formula; symmetry; theory; result
Y₂MgNi₄Ge₃; P4̄m2; r2SCAN meta-GGA; unit-cell volume (Z = 1) 161.5 Å³
La₂Sc₂Si₂C; I4/mmm; r2SCAN meta-GGA; "volume of the unit cell 320.3 Å³; number of atoms in the cell 14; volume per atom 22.88 Å³"
Ga₂N; I4̄2d; r2SCAN meta-GGA; volume of the conventional unit cell (Z = 4) 164.5 Å³
HfZrAl₆; I4mm; DFT (PBEsol); "unit cell volume 270.8 Å³; number of formula units Z 2"
Ni₂CuSi; P4/mmm; r2SCAN meta-GGA; cell volume V (Z = 1) 43.32 Å³
SbCoS₃; P4mm; PET-MAD-S 1.6 (machine-learned potential); cell volume V (Z = 1) 96.82 Å³
Al₃Ga₂N₅; R3̄m; DFT (PBE); volume of the unit cell (hexagonal axes, 30 atoms) 268.6 Å³
GaSb; -; mBEEF; cell volume V (Z = 4) 233.6 Å³
Ag₂PtBr₆; P3̄; r²SCAN+rVV10; cell volume (Z = 1) 228.1 Å³
ZnSn2SiO5; P21; r²SCAN+rVV10; volume of the unit cell (18 atoms) 269.1 Å³
AlSbO₃; R3̄; r²SCAN+rVV10; "unit cell volume (hexagonal axes, Z = 6) 416.7 Å³; volume per atom 13.89 Å³"
Cd₃Zn₂S₃Se₂; Imm2; PET-MAD-S 1.6 (machine-learned potential); volume of the unit cell (20 atoms) 483.1 Å³